Computed values

With PBEsol, we obtain for LiTaO2 [P6_3/mmc] a lowest optical phonon at the zone centre (negative if imaginary) of 53.83 cm⁻¹, a mean lattice thermal conductivity at 300 K of 27.28 W/(m K), a lattice thermal conductivity across the c axis at 300 K of 37.37 W/(m K), a lattice thermal conductivity along the c axis at 300 K of 7.095 W/(m K), a mean lattice thermal conductivity at 300 K with a single isotope of each element of 27.42 W/(m K) and a mean electronic relative permittivity of 7.715. Calculations on the point defect N_Se in tetradymite-type Bi2Te2Se with r2SCAN+rVV10 with HSE06 band edges yield a transition level above valence band (0/-1) of 0.00 eV and a transition level below conduction band (0/-1) of 0.70 eV. Calculations on C4H10N4O2 [P-1] (at 2 GPa) with HSE06+BSE yield a refractive index at 589 nm with excitons of 1.740. Calculations on the (001) surface of Sr2Cu2CoO2S2 [I4/mmm] (top layer half a plane of Cu, then S) with r2SCAN yield a moment within spheres of topmost atoms (Co) of 2.36 μB. With r2SCAN, we obtain for La8Sn5Te [I-4] a states at the Fermi level of 0.70 per eV per atom. With HSE06, we obtain for In2Ga2AlN5 [Cm] a formation energy of -0.44 eV per atom. With r2SCAN, we obtain for TaO2 [Pbca] a plasma frequency of 0.45 eV, a rms Fermi velocity of 1.61 ×10⁵ m/s, a resistivity times mean free path of 473 ×10⁻¹⁶ Ω m², a lowest plasma frequency of 0.33 eV, a highest plasma frequency of 0.57 eV and a resistivity times mean free path along best axis of 299 ×10⁻¹⁶ Ω m². Calculations on Si vacancy in hexagonal diamond Si [P63/mmc] with HSE06 (remark: In silicon so small a cell misses the pairing of the vacancy's bonds, so +1 comes out stable, which it isn't, and in r2SCAN the levels were 0.4 eV off) yield a transition level above valence band (+1/0) of 0.00 eV, a transition level below conduction band (+1/0) of 0.97 eV, a transition level above valence band (0/-1) of 0.45 eV, a transition level below conduction band (0/-1) of 0.52 eV, a transition level above valence band (-1/-2) of 0.72 eV and a transition level below conduction band (-1/-2) of 0.25 eV.